Computed values

According to HSE06 hybrid DFT, CdI2-type VCl2 (space group P-3m1) has a size of the largest magnetic moment inside any vanadium atomic sphere of 2.48 μ_B. According to HSE06 hybrid DFT, DyFeGe2O7 (space group C2/m) (remark: 4f moments left out) has a size of the largest magnetic moment inside any iron atomic sphere of 4.05 μ_B.